orthorhombic yttrium fluoride(001) (top layer 2 F, then F, from the bulk band edges) was studied in HSE06 hybrid DFT, where its surface ionization potential equals 10.1 eV.